Simulation summary

C₉H₂₁P [P1̄]
functional: r²SCAN+rVV10 shifted to the HSE06 gap
photon energy at which the direct absorption coefficient reaches 1 μm⁻¹: 5.85 eV
calculated energy difference ΔE (absorption onset minus band gap): 0.24 eV
photon energy at which the direct absorption coefficient reaches 10 μm⁻¹: 5.92 eV
direct absorption coefficient at 589 nm: 0.00 per μm
ideal solar cell efficiency for a 0.5 μm thick absorber with direct absorption only: 0.0 %

BaGa2Ge2O8 [C2/c]
functional: r²SCAN shifted to the HSE06 gap
photon energy at which the direct absorption coefficient reaches 1 μm⁻¹: 5.55 eV
calculated energy difference ΔE (absorption onset minus band gap): 0.22 eV
photon energy at which the direct absorption coefficient reaches 10 μm⁻¹: 6.11 eV
direct absorption coefficient at 589 nm: 0.00 per μm
ideal solar cell efficiency for a 0.5 μm thick absorber with direct absorption only: 0.0 %

BaMo₂O₂(P₂O₇)₂ [P2₁/c]
functional: r²SCAN+U shifted to the HSE06 gap
photon energy at which the direct absorption coefficient reaches 1 μm⁻¹: 3.26 eV
calculated energy difference ΔE (absorption onset minus band gap): 0.02 eV
photon energy at which the direct absorption coefficient reaches 10 μm⁻¹: 4.03 eV
direct absorption coefficient at 589 nm: 0.00 per μm
ideal solar cell efficiency for a 0.5 μm thick absorber with direct absorption only: 1.2 %

K3Mg2AsO6 [C2/m]
functional: r²SCAN shifted to the HSE06 gap
photon energy at which the direct absorption coefficient reaches 1 μm⁻¹: 5.15 eV
calculated energy difference ΔE (absorption onset minus band gap): 0.28 eV
photon energy at which the direct absorption coefficient reaches 10 μm⁻¹: 5.69 eV
direct absorption coefficient at 589 nm: 0.00 per μm
ideal solar cell efficiency for a 0.5 μm thick absorber with direct absorption only: 0.0 %

K₄AuBr₃ [Cmmm]
functional: r²SCAN+rVV10 shifted to the HSE06 gap
photon energy at which the direct absorption coefficient reaches 1 μm⁻¹: 3.77 eV
calculated energy difference ΔE (absorption onset minus band gap): 0.00 eV
photon energy at which the direct absorption coefficient reaches 10 μm⁻¹: 3.97 eV
direct absorption coefficient at 589 nm: 0.00 per μm
ideal solar cell efficiency for a 0.5 μm thick absorber with direct absorption only: 0.3 %

SbBO4 [I41/amd]
functional: r²SCAN shifted to the HSE06 gap
photon energy at which the direct absorption coefficient reaches 1 μm⁻¹: 4.48 eV
calculated energy difference ΔE (absorption onset minus band gap): 0.96 eV
photon energy at which the direct absorption coefficient reaches 10 μm⁻¹: 5.17 eV
direct absorption coefficient at 589 nm: 0.00 per μm
ideal solar cell efficiency for a 0.5 μm thick absorber with direct absorption only: 0.0 %

KVO3 [P21/m]
functional: r²SCAN shifted to the HSE06 gap
photon energy at which the direct absorption coefficient reaches 1 μm⁻¹: 4.26 eV
calculated energy difference ΔE (absorption onset minus band gap): 0.17 eV
photon energy at which the direct absorption coefficient reaches 10 μm⁻¹: 4.47 eV
direct absorption coefficient at 589 nm: 0.00 per μm
ideal solar cell efficiency for a 0.5 μm thick absorber with direct absorption only: 0.0 %

C₈H₁₆Cl₅NbO₂ [P1̄]
functional: r²SCAN+rVV10 shifted to the HSE06 gap
photon energy at which the direct absorption coefficient reaches 1 μm⁻¹: 3.57 eV
calculated energy difference ΔE (absorption onset minus band gap): 0.05 eV
photon energy at which the direct absorption coefficient reaches 10 μm⁻¹: 4.07 eV
direct absorption coefficient at 589 nm: 0.00 per μm
ideal solar cell efficiency for a 0.5 μm thick absorber with direct absorption only: 0.9 %

Rb2LiSrBr5 [Cmc21]
functional: r²SCAN+rVV10 shifted to the HSE06 gap
photon energy at which the direct absorption coefficient reaches 1 μm⁻¹: 5.60 eV
calculated energy difference ΔE (absorption onset minus band gap): 0.06 eV
photon energy at which the direct absorption coefficient reaches 10 μm⁻¹: 6.61 eV
direct absorption coefficient at 589 nm: 0.00 per μm
ideal solar cell efficiency for a 0.5 μm thick absorber with direct absorption only: 0.0 %

BaSrF₄ [P4/mmm]
functional: r²SCAN shifted to the HSE06 gap
photon energy at which the direct absorption coefficient reaches 1 μm⁻¹: 8.76 eV
calculated energy difference ΔE (absorption onset minus band gap): 0.23 eV
photon energy at which the direct absorption coefficient reaches 10 μm⁻¹: 9.83 eV
direct absorption coefficient at 589 nm: 0.00 per μm
ideal solar cell efficiency for a 0.5 μm thick absorber with direct absorption only: 0.0 %

Am(CO3)F [P-62m]
functional: r²SCAN shifted to the HSE06 gap
photon energy at which the direct absorption coefficient reaches 1 μm⁻¹: 3.37 eV
calculated energy difference ΔE (absorption onset minus band gap): 0.00 eV
photon energy at which the direct absorption coefficient reaches 10 μm⁻¹: 3.37 eV
direct absorption coefficient at 589 nm: 0.00 per μm
ideal solar cell efficiency for a 0.5 μm thick absorber with direct absorption only: 1.9 %

C₃₂H₃₂N₂O₃ [C2]
functional: r²SCAN+rVV10 shifted to the HSE06 gap
photon energy at which the direct absorption coefficient reaches 1 μm⁻¹: 4.36 eV
calculated energy difference ΔE (absorption onset minus band gap): 0.00 eV
photon energy at which the direct absorption coefficient reaches 10 μm⁻¹: 4.44 eV
direct absorption coefficient at 589 nm: 0.00 per μm
ideal solar cell efficiency for a 0.5 μm thick absorber with direct absorption only: 0.0 %

C₈H₁₁N₃O₆S [P1̄]
functional: r²SCAN+rVV10 shifted to the HSE06 gap
photon energy at which the direct absorption coefficient reaches 1 μm⁻¹: 4.21 eV
calculated energy difference ΔE (absorption onset minus band gap): 0.00 eV
photon energy at which the direct absorption coefficient reaches 10 μm⁻¹: 4.24 eV
direct absorption coefficient at 589 nm: 0.00 per μm
ideal solar cell efficiency for a 0.5 μm thick absorber with direct absorption only: 0.0 %

Na2LiIrBr6 [R3]
functional: r²SCAN+rVV10 shifted to the HSE06 gap
photon energy at which the direct absorption coefficient reaches 1 μm⁻¹: 3.48 eV
calculated energy difference ΔE (absorption onset minus band gap): 0.06 eV
photon energy at which the direct absorption coefficient reaches 10 μm⁻¹: 3.62 eV
direct absorption coefficient at 589 nm: 0.00 per μm
ideal solar cell efficiency for a 0.5 μm thick absorber with direct absorption only: 1.4 %